Calculated properties

Mg2SnHg2Se5 in R3m
functional: r²SCAN
volume: 23 Å³ per atom

Fm-3m PbSe(111) on P63mc ZnS(10-10) [4H polytype]
functional: r2SCAN+rVV10
work of separation: 0.348 J/m²
shortest distance across: 2.40 Å
interface dipole: -1.01 eV

cubic scandium oxide in Ia-3, Al in an interstitial position (Al_i), Δμ at the growth limit of lowest defect ΔH_f
functional: r2SCAN with HSE06 band edges
formation energy with Fermi level at valence band top (charge +3): -8.17 eV
formation energy with Fermi level at valence band top (charge 0): 5.22 eV
formation energy with Fermi level at valence band top (charge -1): 10.29 eV

Hf3SiO8 in Immm
functional: PBEsol
mean electron mass: 0.79 electron masses